{"formula": "SnPtY", "sg": "P6̄2m", "xc": "DFT (r2SCAN)", "phonon cutoff energy [meV]": 24}
{"formula": "L10 PdZn", "sg": "P4/mmm", "xc": "DFT (r2SCAN)", "phonon cutoff energy [meV]": 28}
{"formula": "Chevrel phase Mo₆CaS₈", "xc": "DFT (r2SCAN)", "phonon cutoff energy [meV]": 54}
{"formula": "Hf3Rh2In3", "sg": "P-62m", "xc": "DFT (r2SCAN)", "phonon cutoff energy [meV]": 23}